La3Cu4Ga2 (space group C2/m) / r²SCAN / ε2 at 0.5 eV excluding the intraband (Drude) term 78 / ε2 at 0.75 eV excluding the intraband (Drude) term 61 / ε2 at 1 eV excluding the intraband (Drude) term 42 / ε2 at 1.25 eV excluding the intraband (Drude) term 30 / ε2 at 1.5 eV excluding the intraband (Drude) term 22 / ε2 at 2 eV excluding the intraband (Drude) term 15
scandium cobalt arsenide Sc6CoAs2 (space group P-62m) / r²SCAN / ε2 at 0.5 eV excluding the intraband (Drude) term 40 / ε2 at 0.75 eV excluding the intraband (Drude) term 29 / ε2 at 1 eV excluding the intraband (Drude) term 23 / ε2 at 1.25 eV excluding the intraband (Drude) term 21 / ε2 at 1.5 eV excluding the intraband (Drude) term 20 / ε2 at 2 eV excluding the intraband (Drude) term 16
Ca-Pd-Cu compound Ca3Pd3Cu (space group Cmcm) / r²SCAN / ε2 at 3 eV excluding the intraband (Drude) term 7.6 / ε2 at 5 eV excluding the intraband (Drude) term 4.8
Mn6CoNi (space group P4/mmm) / r²SCAN / ε2 at 0.5 eV excluding the intraband (Drude) term 22 / ε2 at 0.75 eV excluding the intraband (Drude) term 17 / ε2 at 1 eV excluding the intraband (Drude) term 23 / ε2 at 1.25 eV excluding the intraband (Drude) term 32 / ε2 at 1.5 eV excluding the intraband (Drude) term 42 / ε2 at 2 eV excluding the intraband (Drude) term 36
Y-Al compound Y2Al (space group P6_3/mmc) / r²SCAN / ε2 at 3 eV excluding the intraband (Drude) term 13 / ε2 at 5 eV excluding the intraband (Drude) term 5.5
NaCuZrTeSe2 (space group Cmcm) / r²SCAN / ε2 at 3 eV excluding the intraband (Drude) term 4.6 / ε2 at 5 eV excluding the intraband (Drude) term 8.3
V-Fe-Rh compound VFe2Rh (space group P4/mmm) / r²SCAN / ε2 at 0.5 eV excluding the intraband (Drude) term 40 / ε2 at 0.75 eV excluding the intraband (Drude) term 33 / ε2 at 1 eV excluding the intraband (Drude) term 21 / ε2 at 1.25 eV excluding the intraband (Drude) term 24 / ε2 at 1.5 eV excluding the intraband (Drude) term 31 / ε2 at 2 eV excluding the intraband (Drude) term 45
BaBi3 (space group Cmcm) / r2SCAN+rVV10 / ε2 at 3 eV excluding the intraband (Drude) term 12 / ε2 at 5 eV excluding the intraband (Drude) term 5.0
Ba2AuAt (space group R-3m) / r2SCAN+rVV10 / ε2 at 3 eV excluding the intraband (Drude) term 1.6 / ε2 at 5 eV excluding the intraband (Drude) term 6.2
ScRh2In (space group Fm-3m) / r²SCAN / ε2 at 3 eV excluding the intraband (Drude) term 11 / ε2 at 5 eV excluding the intraband (Drude) term 11
magnesium gallium aluminum germanide MgGaAlGe (space group R3m) / r²SCAN / ε2 at 0.5 eV excluding the intraband (Drude) term 0.27 / ε2 at 0.75 eV excluding the intraband (Drude) term 0.21 / ε2 at 1 eV excluding the intraband (Drude) term 2.5 / ε2 at 1.25 eV excluding the intraband (Drude) term 6.0 / ε2 at 1.5 eV excluding the intraband (Drude) term 24 / ε2 at 2 eV excluding the intraband (Drude) term 19
Ca-Mg-Ag compound Ca4MgAg3 (space group P4/mmm) / r²SCAN / ε2 at 0.5 eV excluding the intraband (Drude) term 21 / ε2 at 0.75 eV excluding the intraband (Drude) term 6.2 / ε2 at 1 eV excluding the intraband (Drude) term 3.6 / ε2 at 1.25 eV excluding the intraband (Drude) term 3.5 / ε2 at 1.5 eV excluding the intraband (Drude) term 5.1 / ε2 at 2 eV excluding the intraband (Drude) term 6.4